[LDA] Ni-Pd-Fe compound NiPd₂Fe (space group P4/mmm): net magnetic moment per formula unit = 4.44 μB